{"compound": "Sn3Te2S", "space_group": "Immm", "system": "(001) surface, Te-terminated, with Sn beneath", "method": "r2SCAN+rVV10", "isotropic surface stress f (tensile positive) [N/m]": 0.5}
{"compound": "Sn(SCN)F", "space_group": "Pnma", "system": "(010) surface, terminated by a half layer of Sn(SCN)F, with Sn(SCN)F beneath", "method": "r2SCAN+rVV10", "isotropic surface stress f (tensile positive) [N/m]": 0.1}
{"compound": "Y2Mn2B2C", "space_group": "C2/m", "system": "(100) surface, terminated by a half layer of C, with Y beneath", "method": "r²SCAN", "isotropic surface stress f (tensile positive) [N/m]": 1.0}
{"compound": "Pd13Ge2", "space_group": "P-1", "system": "(1-21) surface, Pd13Ge2-terminated, with Pd13Ge2 beneath", "method": "r²SCAN", "isotropic surface stress f (tensile positive) [N/m]": 2.7}
{"compound": "NiAs-type CoSe", "space_group": "P63/mmc", "system": "(0001) surface, ending in half a plane of Se over Co", "method": "r²SCAN", "isotropic surface stress f (tensile positive) [N/m]": 0.8}